DFT results

| Compound | Symmetry | Case | Method | Remark | Result |
|---|---|---|---|---|---|
| cubic Mg5Pd10Si16 | F-43m | - | r2SCAN | - | mean Bader charge on magnesium atoms 1.60 e; mean Bader charge on palladium atoms -1.19 e; mean Bader charge on silicon atoms 0.25 e |
| Cu2CdGeS2Te2 | C2 | Zn substituting for Cd, 1 in 4 | r2SCAN | - | lattice constant a 12.52 Å; cell length b 5.787 Å; lattice parameter c 5.791 Å; average distance from the dopant site to its 4 nearest neighbors 2.550 Å; relative change in mean atomic volume -1.425 % |
| CsHgCl3 | P32 | - | r2SCAN+rVV10 | - | compression modulus 18 GPa |
| monoclinic O7Se2VZn | P21/c | - | r2SCAN+U | - | Pugh's ductility index (B/G) 1.56; longitudinal elastic wave velocity (vl) 4.20 km s⁻¹; speed of sound (transverse waves) 2.47 km s⁻¹; mean sound velocity vm 2.74 km s⁻¹; Debye temp. 338 K; amorphous limit of the lattice thermal conductivity 0.87 W/mK |
| monoclinic C2H10N2OS3W | P21/c | - | r2SCAN+rVV10 | - | formation energy from the elements -0.47 eV per atom |
| triclinic C10H8BiCl3N2 | P-1 | - | r2SCAN+rVV10 | - | single-crystal elastic constant C11 47.8 GPa; single-crystal elastic constant C12 43.8 GPa; single-crystal elastic constant C13 5.7 GPa; single-crystal elastic constant C22 52.8 GPa; single-crystal elastic constant C23 6.2 GPa; single-crystal elastic constant C33 17.8 GPa |
| rhombohedral As8Te3 | R-3m | - | r2SCAN+rVV10 | - | unscreened free-electron (Drude) plasma energy 1.53 eV; minimum unscreened plasma energy over polarizations 1.28 eV; solar absorptance of an opaque sample 34 %; T_vis of a 10 nm film 9 %; mean imaginary part of the interband dielectric function from 800 to 2500 nm 46 |
| CsB7O10(OH)2 | C2/c | - | r2SCAN | - | magnitude of the H quadrupole coupling constant 0.242 MHz; highest pure quadrupole resonance frequency of hydrogen 0.185 MHz |
| monoclinic F6Hg3S2V | C2/m | - | r2SCAN+U+rVV10 | - | fluorine 2p occupation number per atom 5.6; occupied F 2p band center relative to the valence band maximum -4.12 eV |
| monoclinic FeLaZn11 | C2/m | - | r2SCAN | - | mean Bader charge on lanthanum atoms 1.38 e; mean Bader charge on iron atoms 0.00 e; mean Bader charge on zinc atoms -0.13 e |
| R-3 ZnPdF6(01-12) on P2/c ScTaO4(010) | - | - | r2SCAN+rVV10 | - | work of separation (WoS) 0.65 J/m2; shortest distance across the interface 2.19 Å; interface dipole 0.29 eV |
| Ti6WIr5 | Cmmm | (010) surface, 19.3 Å film | PBEsol | - | average DOS within approximately ±0.2 eV of the Fermi level 0.660 states/eV per atom |
| rhombohedral Mn3Ru3V2 | R3m | - | r2SCAN | - | formation energy from the elements -0.23 eV per atom |
| monoclinic BClDy4O7 | P21/c | - | r2SCAN | - | dysprosium 5d occupation number per atom 1.2; occupied Dy 5d band center relative to the valence band maximum -2.28 eV; boron 2p occupation number per atom 1.0; occupied B 2p band center relative to the valence band maximum -4.61 eV; oxygen 2p occupation number per atom 4.9; occupied O 2p band center relative to the valence band maximum -1.91 eV |
| PtZn2Ge | P63/mmc | - | HSE06 | - | lowest zone-centre optic mode frequency (negative when imaginary) 43.99 1/cm |
| BaCaRu2O8 | R-3 | - | r2SCAN | - | modulus of rigidity 19.8 GPa; Young's modulus of elasticity 52.1 GPa; Poisson's ratio (μ) 0.32; ρ 4.55 g/cm3; bulk modulus −V(∂P/∂V) 46.8 GPa; universal anisotropy index A^U 1.8 |
| HfIr2Zn | Fm-3m | - | r2SCAN | - | absorption cross section per unit volume of a small sphere in water from 400 to 700 nm 14 μm²/μm³; absorption cross section per unit volume of a small sphere in water from 700 to 1350 nm 3.2 μm²/μm³ |
| monoclinic As3GaIn4Sb2 | Cm | (010) surface, 6.6 Å thin film | PBEsol+D3(BJ) | - | surface electron affinity χ 4.40 eV |
| trigonal AgGa2Sc3 | P-3m1 | - | r2SCAN | - | calculated band gap 0.00 eV |
| amorphous La2Si2O7 | - | N interstitial (N_i) | HSE06 | this method failed its lab check; a learned potential made the glass | standard deviation of the (-1/-3) charge transition level above the VBM across sites 0.56 eV; standard deviation of the (0/-3) charge transition level above the VBM across sites 0.39 eV |
| orthorhombic CGaRu2Sc | Cmcm | - | r2SCAN | - | mean Bader charge on scandium atoms 1.72 e; mean Bader charge on ruthenium atoms -0.33 e; mean Bader charge on gallium atoms 0.11 e; mean Bader charge on carbon atoms -1.16 e |
| KNa2IrN2 | Pnnm | - | r2SCAN shifted to the HSE06 gap | - | long-wavelength limit of the optical refractive index n∞ 2.15; clamped-ion dielectric permittivity ε(∞) 4.62; refractive index at 589 nm 2.29; long-wavelength Δn 0.392; birefringence at a wavelength of 589 nm 0.475; Abbe number 11 |
| orthorhombic MgNY3 | Cmmm | - | r2SCAN | - | N(EF) 0.62 per eV per atom |
| triclinic C12H13N3S | P-1 | - | r2SCAN+rVV10 | - | mean C Bader volume 10.6 Å3; mean H Bader volume 6.2 Å3; mean N Bader volume 12.9 Å3; mean S Bader volume 26.2 Å3 |
| tetragonal AgRu2Y3 | P4/mmm | - | r2SCAN+SOC | - | cell volume per atom 21.0 Å³ per atom |
| rhombohedral Cd4NaP3 | R-3m | - | HSE06 + SOC | - | S (undoped, τ ∝ 1/DOS, 600 K) -549 μV K⁻¹; S (undoped, τ ∝ 1/DOS, 900 K) -363 μV K⁻¹ |
| trigonal Te (10-10) with a tetragonal PdSe (100) overlayer | - | - | r2SCAN+rVV10 | - | work of separation (WoS) 0.71 J/m2; shortest distance across the interface 2.61 Å; interface dipole 0.67 eV |
| monoclinic gallium sesquioxide | - | C–Li complex (C_O–Li_i) | HSE06 | - | Eb (C_O^{0} + Li_i^{+} → (C_O-Li_i)^{+}, positive = bound) 0.20 eV; Eb (C_O^{2-} + Li_i^{+} → (C_O-Li_i)^{-}, positive = bound) 1.21 eV |
| GaIn3As2PSb | Cm | - | LDA | - | lowest zone-centre optic mode frequency (negative when imaginary) 48.56 1/cm |
| monoclinic Al2Ca3P4 | C2/c | Ni dopant on an Al site (Ni_Al) | r2SCAN with HSE06 band edges | - | zero-phonon line (ZPL) for hole capture at q = -2 1.22 eV; dFC (hole capture, initial charge state -2) 0.26 eV; average phonon energy for hole capture in charge state -2 28 meV; lower bound on the electron–phonon coupling strength (Huang–Rhys S) for hole capture at defect charge -2 9.3; crossing-point barrier for nonradiative multiphonon hole capture by the center in charge state -2 0.89 eV; emission maximum assuming radiative hole capture by a center of charge -2 0.96 eV |
| monoclinic NiO4ScZn | C2/c | - | r2SCAN+U and HSE06 | - | highest infrared-active longitudinal optical mode frequency 673 1/cm |
| tetragonal IrNi2 | I4/mmm | - | r2SCAN | - | formation energy from the elements 0.06 eV per atom |